First-principles data

CsErS2 (R-3m) was studied in PBEsol, with HSE06's band energies, where its product of the hole mobility and the 3/2 power of the relative DOS effective mass equals 36 cm²/Vs and its hole mobility perpendicular to the c axis in a tetragonal, trigonal or hexagonal crystal equals 21 cm²/Vs.